First-principles data

CoY2Si (No. 11) by DFT (r2SCAN) → 4d-projected local density of states at the Fermi level per eV per yttrium atom 0.45, 3d-projected local density of states at the Fermi level per eV per cobalt atom 0.59, 3p-projected local density of states at the Fermi level per eV per silicon atom 0.20